Simulation summary

| compound | space group | method | remark | result |
|---|---|---|---|---|
| Ta2PtSi2 | Immm | PBEsol | - | volume of the conventional unit cell 149.8 Å³; number of formula units Z 2 |
| La3Cu3Sb4 | I-43d | r2SCAN | - | volume of the conventional unit cell 966.8 Å³; number of atoms in the cell 40 |
| Pt4Cu5 | I4/mmm | PET-OMat-S (machine-learned potential) | - | volume of the conventional unit cell 244.8 Å³; number of atoms in the cell 18 |
| AgCu | P4/nmm | LDA | - | volume of the conventional unit cell 53.97 Å³; number of formula units Z 2 |
| Na2AgScCl6 | R-3 | LDA | - | volume of the conventional unit cell (hexagonal axes) 681.3 Å³; number of atoms in the cell 30; volume per atom 22.71 Å³ |
| WN2 | P6_422 | r2SCAN | - | volume of the conventional unit cell (9 atoms) 186.7 Å³; volume per atom 20.75 Å³ |
| SrMnSb2 | P4/nmm | PBEsol | not the ground state | volume of the conventional unit cell 209.1 Å³; number of atoms in the cell 8 |
| K2Mn2O3 | P2_1/c | PET-OMat-S (machine-learned potential) | - | volume of the conventional unit cell (Z = 2) 239.0 Å³; volume per atom 17.07 Å³ |
| Heusler Co2FeGa | - | r2SCAN | - | volume of the conventional unit cell (16 atoms) 182.4 Å³ |
| UZr7B16 | P6/mmm | r2SCAN | - | volume of the conventional unit cell 253.7 Å³; number of atoms in the cell 24 |
| 1T-PtS2 | P-3m1 | rev-vdW-DF2 | - | volume of the conventional unit cell 55.72 Å³; number of atoms in the cell 3; volume per atom 18.57 Å³ |
| ScGa2AlN4 | P-42m | PBE | - | volume of the conventional unit cell 97.66 Å³; number of formula units Z 1 |
| TaPt2 | Immm | r2SCAN-L | - | volume of the conventional unit cell (6 atoms) 96.62 Å³ |
| Zn2Ga2O5 | R3m | r2SCAN | - | volume of the conventional unit cell (hexagonal axes) 294.0 Å³; number of formula units Z 3 |
| BiNbO4 | Pnna | HSE06 | - | volume of the conventional unit cell 335.5 Å³; number of atoms in the cell 24 |
| rock-salt LuS | Fm-3m | r2SCAN | - | volume of the conventional unit cell 154.1 Å³; number of formula units Z 4; volume per atom 19.26 Å³ |
| fluorite MgF2 | Fm-3m | revPBE+D3(BJ) | - | volume of the conventional unit cell (12 atoms) 126.0 Å³ |
| MoAl4C3 | R3m | r2SCAN | - | volume of the conventional unit cell (hexagonal axes) 294.0 Å³; number of atoms in the cell 24 |
| ZnSnN2 | P3m1 | LDA | - | volume of the conventional unit cell (Z = 1) 52.66 Å³ |
| Ba2LuZrO6 | C2/m | HSE06 | - | volume of the conventional unit cell (Z = 2) 310.2 Å³; volume per atom 15.51 Å³ |
| cubic perovskite LaAlO3 | - | PBEsol | - | volume of the conventional unit cell (5 atoms) 54.04 Å³ |
| Ba2Pd6GaBi | C2/m | r2SCAN | - | volume of the conventional unit cell 471.2 Å³; number of formula units Z 2 |
| BaFeTeO6 | P312 | r2SCAN+U | - | volume of the conventional unit cell (Z = 1) 134.5 Å³ |
| MnFe5Ga4 | P4/mmm | LDA | - | volume of the conventional unit cell 110.1 Å³; number of formula units Z 1 |